Simulation summary

BEEF-vdW run on β-NaFeO2-type lithium gallium selenide finished: unit cell volume (Z = 4) = 390.7 Å³
PET-OMat-S+D3(BJ) (machine-learned potential) run on GaAl2N3 (space group Imm2) finished: unit cell volume (Z = 2) = 129.4 Å³